Calculated properties

DFT-LDA run on Mo3Ta2Ti (Cmm2) finished: volume of the unit cell = 190.2 Å³, number of formula units Z = 2
PET-OMat-S (machine-learned potential) run on Si3P4 (I-43d) finished: conventional cell volume (28 atoms) = 525.9 Å³
HSE06 hybrid DFT run on ZnNa2SiS4 (I-4) finished: unit cell volume (16 atoms) = 359.2 Å³, volume per atom = 22.45 Å³
DFT (PBEsol) run on RbBrF (I4/mmm) finished: unit cell volume = 314.6 Å³, number of atoms in the cell = 12